First-principles data

With self-consistent phonons (a learned potential corrected by r2SCAN+rVV10, on DFT's structure as the potential relaxed it when warm), we obtain for Ge4SbPTe4 [R3m, #160] (temperature: 300) a minimum static SCPH frequency in the supercell at 300 K with a machine-learned potential corrected to r2SCAN of 16 cm^-1, a static ω of the softest cell-doubling phonon (T = 300 K, SCPH, r²SCAN-corrected ML potential) of 16 cm^-1, a static ω(Γ) of the lowest optical branch at T = 300 K (SCPH, ML potential corrected to r2SCAN) of 33 cm^-1, a SCPH static frequency of the lowest Γ-point optical mode (if polar) at 300 K with an r2SCAN-corrected MLIP of 33 cm^-1, a volume at 300 K from SCPH with an r2SCAN-corrected machine-learned potential of 26.72 Å³ per atom and a vibrational free energy F_vib at T = 300 K (SCPH, r²SCAN-corrected ML potential) of -52.8 meV per atom. Calculations on Ga4O9B2 [C2/m, #12] with r²SCAN yield a Ga 4s electron count per atom (filled states) of 0.5, a normalized first moment of the occupied Ga 4s projected density of states about the VBM of -6.00 eV, a Ga 4p electron count per atom (filled states) of 0.7, a normalized first moment of the occupied Ga 4p projected density of states about the VBM of -3.89 eV, a B 2p electron count per atom (filled states) of 1.0 and a normalized first moment of the occupied B 2p projected density of states about the VBM of -4.25 eV. With r2SCAN+rVV10, we obtain for GeOF2 [P21, #4] a B/G of 1.23, a P-wave velocity VP of 3.01 km/s, a transverse speed of sound of 1.88 km/s, a mean sound velocity vm of 2.07 km/s, a Debye temperature of 260 K and a κ_min of 0.67 W m⁻¹ K⁻¹. Calculations on SbSe2 [C2/m, #12] with r2SCAN and r2SCAN+rVV10 yield a static dielectric constant of 122.0. Calculations on AuY5Te4 [I4/m, #87] with r2SCAN+rVV10 yield a N(EF) of 0.28 per eV per atom. Calculations on Zn5Pd2Ca [Immm, #71] with r²SCAN yield a dNN(Pd–Zn) of 2.49 Å and a dNN(Ca–Pd) of 3.09 Å. With r²SCAN, we obtain for CrScSr2AsO3 [P4/nmm, #129] a magnetic moment per atom of 0.00 μ_B/atom. Calculations on Ga4PtRh3Sr2 [P-4m2, #115] with r²SCAN yield a density of states within about 0.4 eV of the Fermi energy of 0.399 states/eV per atom. Calculations on MoRb10As14O2S2I2 [P1, #1] with r²SCAN yield a modulus of rigidity of 4 GPa and a tensile modulus of 11 GPa. With r2SCAN+rVV10, we obtain for cubic beryllium sulfide (100) on top of cubic strontium sulfide (100) a work of separation per unit area of 0.89 J/m2, a shortest film–substrate distance of 2.09 Å and an interface dipole potential step ΔV of 2.01 eV. With r2SCAN+U+rVV10, we obtain for V3SBr6Cl [Cm, #8] a hole eff. mass (in-plane) of 7.5 m₀, a density of states effective mass of holes of 5.5 m₀, an effective valence band density of states (300 K) of 3.2e+20 cm^-3, a VB1–VB2 splitting in the spin channel of the VBM of 0.00 eV and an energy separation between the spin-up and spin-down valence-band maxima of 0.58 eV. With r²SCAN, we obtain for ZrAsTe [Immm, #71] a N(EF) including spin-orbit coupling of 0.09 per eV per atom.